Simulation summary

Crystal, Space group, Theory, Result
K₂PdCl₄, "P4/mmm, no. 123", PET-MAD-S 1.6 (machine-learned potential), cell volume V 203.7 Å³; number of formula units Z 1
Ba₃NpO₆, "C2/m, no. 12", r2SCAN+U, cell volume V (Z = 2) 367.6 Å³; volume per atom 18.38 Å³
KLi2LuO3, P3m1, r²SCAN, cell volume V 89.95 Å³; number of formula units Z 1
FeNiB, "P4/nbm, no. 125", r²SCAN, cell volume V 212.2 Å³; number of atoms in the cell 24